We ran PBE+D4 on β-lithium aluminide (Fd-3m, #227) (-3% uniaxial strain parallel to [111]) and found that its atomic volume is 15.2 Å3/atom.